{"compound": "trigonal Cu2NaKSe2", "space_group": "No. 164", "method": "PBEsol+D3(BJ)", "formation energy [eV atom⁻¹]": -0.62}
{"compound": "triclinic Cr2MnSe4", "space_group": "No. 2", "method": "DFT-PBEsol", "formation energy [eV atom⁻¹]": -0.46}
{"compound": "Ba12Au6Sb", "space_group": "Im-3", "method": "DFT-r2SCAN", "formation energy [eV atom⁻¹]": -0.65}
{"compound": "A15 V3Sb", "method": "PET-MAD-S 1.6 (machine-learned potential)", "formation energy [eV atom⁻¹]": -0.26}
{"compound": "cubic La3GeN", "space_group": "No. 221", "method": "PET-OMat-S (machine-learned potential)", "formation energy [eV atom⁻¹]": -0.94}
{"compound": "cubic Co2U", "space_group": "No. 227", "method": "DFT-r2SCAN", "formation energy [eV atom⁻¹]": -0.08}
{"compound": "tetragonal PuFr2O5", "space_group": "No. 123", "method": "r2SCAN+rVV10", "formation energy [eV atom⁻¹]": -2.08}
{"compound": "monoclinic Sn3Te2S", "space_group": "No. 15", "method": "r2SCAN+rVV10", "formation energy [eV atom⁻¹]": -0.29}
{"compound": "trigonal Bi2AuRh", "space_group": "No. 164", "method": "DFT-r2SCAN", "formation energy [eV atom⁻¹]": -0.11}
{"compound": "MgBePb2P4", "space_group": "I-4", "method": "WC", "remark": "doubtful: it includes the strain energy of another functional's geometry", "formation energy [eV atom⁻¹]": -0.06}
{"compound": "Cd2Hg2S3Se", "space_group": "Amm2", "method": "LAK", "remark": "doubtful: it includes the strain energy of another functional's geometry", "formation energy [eV atom⁻¹]": -0.47}
{"compound": "IrSn2", "space_group": "Fm-3m", "method": "DFT-r2SCAN", "formation energy [eV atom⁻¹]": -0.31}
{"compound": "monoclinic TiLaF7", "space_group": "No. 14", "method": "DFT-r2SCAN", "formation energy [eV atom⁻¹]": -4.04}
{"compound": "CsRbSr2As2", "space_group": "P4mm", "method": "r2SCAN+rVV10", "formation energy [eV atom⁻¹]": -0.99}
{"compound": "trigonal La2Cs2SSe3", "space_group": "No. 156", "method": "DFT-PBEsol", "formation energy [eV atom⁻¹]": -1.82}
{"compound": "Ti2Mn3Al", "space_group": "P63/mmc", "method": "DFT-r2SCAN", "formation energy [eV atom⁻¹]": -0.21}